First-principles data

magnesium cadmium beryllium sulfide MgCdBeS$_3$ (space group P3m1) by GGA-PBEsol (remark: without LO-TO splitting) => maximum zone-center phonon frequency (no LO-TO splitting) 590 1/cm
silver scandium selenide AgScSe$_2$ (space group R$\bar{3}$m) by r²SCAN+rVV10 => frequency of the lowest-lying optical mode 55 1/cm, highest Γ-point phonon frequency including LO–TO splitting 286 1/cm
AgAsSeS (space group Cc) by HSE => calculated energy band gap 1.1 eV
hexagonal ZnSe, (10$\bar{1}$0) facet, 13.8 Å thin film by GGA-PBEsol => calculated direct gap E$_g$,dir 1.605 eV; vs lab value: bulk ZnSe (wurtzite, P63mc): band gap = 2.8 eV (300 K, direct)
3C-SiC (space group F-43m), +1.8% shear strain between [001] and [110] by GGA-PBEsol => mean nearest-neighbor separation 1.878 Å, minimum distance from Si to its nearest neighbors 1.878 Å, maximum first-shell bond length around silicon 1.897 Å
KPdCrF6 (space group Pmmm) by r²SCAN+U => mass density 3.81 g/cm3, signed distance to the hull of all other phases (positive above) 51 meV per atom
Ni2Ga3 (space group P-3m1) by PBEsol, quasi-harmonic to first order => average linear thermal expansion coefficient at 300 K (PBEsol) 13.0 10⁻⁶/K, average linear thermal expansion coefficient from 300 to 1000 K calculated with PBEsol 13.6 10⁻⁶/K, thermodynamic Gruneisen parameter γ$_{th}$ from PBEsol at T = 300 K 1.87, PBEsol thermal pressure coefficient at 300 K 5.41 MPa/K
gamma-TiAl, (001) plane strained biaxially by -1.5% by GGA-PBEsol => lowest zone-centre optic mode frequency (negative when imaginary) 267.9 1/cm
Cd$_2$HgSeTe$_2$ (space group P3m1), (11$\bar{2}$0) facet, 4.5 Å thin film by HSE => calculated direct gap E$_g$,dir 2.360 eV
hexagonal ZrRuAs by r²SCAN+rVV10 => mass density 9.09 g/cm3, signed distance to the hull of all other phases (positive above) 6 meV per atom, cohesive energy E$_c$ 6.21 eV per atom, density of states at the Fermi level 0.78 per eV per atom
cesium chromium fluoride CsCrF$_3$ (space group I4/mcm) by HSE => calculated lowest direct bandgap 4.31 eV
niobium iodide NbI$_5$ (space group P6$_3$/mmc) by optB86b-vdW => E$_f$ -0.3 eV per atom; vs lab value: NbI5 (phase not stated): formation enthalpy = -268.6 kJ/mol, or -0.464 eV/atom (298 K)